formula, symmetry, theory, remark, result
AlGaN3Sc, No. 44, PET-OMat-S (machine-learned potential), -, cell volume (Z = 2) 119.9 Å³
ordered Hf0.5Ti0.5S2, No. 10, vdW-DF, -, unit cell volume 276.1 Å³; number of atoms in the cell 12; volume per atom 23.00 Å³
S, No. 139, r2SCAN+D3(BJ), -, unit-cell volume 88.21 Å³; number of atoms in the cell 4; volume per atom 22.05 Å³
AlMoO3(PO4), P21/c, r2SCAN+rVV10, -, volume of the unit cell 549.6 Å³; number of formula units Z 4; volume per atom 13.74 Å³
S3SnSr2, No. 15, PET-MAD-S 1.6 (machine-learned potential), -, conventional cell volume 649.6 Å³; number of formula units Z 4
Ga2O3, No. 60, r2SCAN, -, cell volume V (Z = 4) 187.7 Å³
Cu2Ir2Ni, No. 12, PBEsol, doubtful: it relaxed to a cell whose proportions differ from the given one's by over 8%, volume of the unit cell (10 atoms) 125.3 Å³
Cu3MnNi4, No. 13, r2SCAN, -, unit cell volume 179.4 Å³; number of formula units Z 2
B8Be2Ti5, No. 65, r2SCAN, -, unit cell volume 270.6 Å³; number of atoms in the cell 30
Ba2MnVO6, Pmm2, PBEsol, -, unit cell volume 120.7 Å³; number of atoms in the cell 10
TiWZn4, No. 123, r2SCAN, -, unit cell volume 86.82 Å³; number of atoms in the cell 6
Ge2Pb7Sn3, No. 8, HSE06, -, volume of the unit cell 881.8 Å³; number of formula units Z 2
ordered Hf0.5Ti0.5GeSi, No. 22, PBEsol, -, conventional cell volume 376.1 Å³; number of atoms in the cell 24
As, No. 64, r2SCAN+rVV10, -, unit cell volume (8 atoms) 188.3 Å³; volume per atom 23.54 Å³
Tl3CmCl6, No. 14, r2SCAN+rVV10, -, unit-cell volume (20 atoms) 623.2 Å³
BaCuLaSe3, No. 63, r2SCAN, -, unit cell volume (24 atoms) 675.4 Å³
K3AgCd2Cl9, P-3m1, r2SCAN+rVV10, -, unit cell volume (15 atoms) 403.4 Å³
bixbyite-type O3Pr2, -, r2SCAN, -, cell volume V 1429 Å³; number of formula units Z 16; volume per atom 17.86 Å³
TiTa3Si2, Fmm2, r2SCAN, -, unit-cell volume (Z = 4) 380.0 Å³
CuF4Ni, No. 109, r2SCAN+U, -, volume of the unit cell 266.6 Å³; number of atoms in the cell 24; volume per atom 11.11 Å³
AgBaSe3Y, No. 63, PBEsol, -, cell volume V (Z = 4) 623.9 Å³
Ag2Al, No. 59, EAM (force field), -, unit cell volume 100.8 Å³; number of atoms in the cell 6
Co3H, No. 71, r2SCAN, -, volume of the conventional unit cell (Z = 2) 68.16 Å³
As2Ge2Te5, No. 164, r2SCAN+rVV10, -, unit cell volume (Z = 1) 246.7 Å³